Simulation summary

With r²SCAN+rVV10, we obtain for Ba2Ag2TeSe2 (C2/m) an elastic stiffness constant C11 of 59.5 GPa, an elastic stiffness constant C12 of 34.1 GPa, an elastic stiffness constant C13 of 27.4 GPa, an elastic stiffness constant C22 of 82.1 GPa, an elastic stiffness constant C23 of 18.6 GPa and an elastic stiffness constant C33 of 64.1 GPa.
Calculations on VFe2Pt8 intermetallic (C2/m, monoclinic) with r2SCAN yield an elastic stiffness constant C44 of 115 GPa, an elastic stiffness constant C55 of 58.9 GPa, an elastic stiffness constant C66 of 118 GPa, an elastic stiffness constant C15 of -9.1 GPa, an elastic stiffness constant C25 of 5.2 GPa and an elastic stiffness constant C35 of 16.1 GPa.
Calculations on terbium cobalt boride (TbCo4B) (P6/mmm, hexagonal) with r2SCAN yield an elastic stiffness constant C11 of 259 GPa, an elastic stiffness constant C12 of 117 GPa, an elastic stiffness constant C13 of 110 GPa, an elastic stiffness constant C33 of 318 GPa and an elastic stiffness constant C44 of 75.6 GPa.
Calculations on lanthanum yttrium rhodium germanide (La2YRh4Ge3) (P-4m2, tetragonal) with r2SCAN yield an elastic stiffness constant C11 of 179 GPa, an elastic stiffness constant C12 of 96.0 GPa, an elastic stiffness constant C13 of 95.7 GPa, an elastic stiffness constant C33 of 166 GPa, an elastic stiffness constant C44 of 23.6 GPa and an elastic stiffness constant C66 of 68.3 GPa.
Calculations on MgFeV(P2O7)2 (P1, triclinic) with r²SCAN+U yield an elastic stiffness constant C44 of 41.8 GPa, an elastic stiffness constant C55 of 56.8 GPa, an elastic stiffness constant C66 of 40.3 GPa, an elastic stiffness constant C14 of 11.0 GPa, an elastic stiffness constant C15 of 20.5 GPa and an elastic stiffness constant C16 of 8.5 GPa.
With r2SCAN, we obtain for Ti5Ru4Au intermetallic (P4/mmm, tetragonal) an elastic stiffness constant C11 of 382 GPa, an elastic stiffness constant C12 of 110 GPa, an elastic stiffness constant C13 of 149 GPa, an elastic stiffness constant C33 of 287 GPa, an elastic stiffness constant C44 of 84.6 GPa and an elastic stiffness constant C66 of 76.0 GPa.
Calculations on Y4GaTe2S (P2/m, monoclinic) with r²SCAN+rVV10 yield an elastic stiffness constant C11 of 121 GPa, an elastic stiffness constant C12 of 38.6 GPa, an elastic stiffness constant C13 of 45.9 GPa, an elastic stiffness constant C22 of 109 GPa, an elastic stiffness constant C23 of 53.9 GPa and an elastic stiffness constant C33 of 114 GPa.
Calculations on Mg2MoPt9 intermetallic (P4/mmm, tetragonal) with r2SCAN yield an elastic stiffness constant C11 of 335 GPa, an elastic stiffness constant C12 of 173 GPa, an elastic stiffness constant C13 of 177 GPa, an elastic stiffness constant C33 of 323 GPa, an elastic stiffness constant C44 of 118 GPa and an elastic stiffness constant C66 of 120 GPa.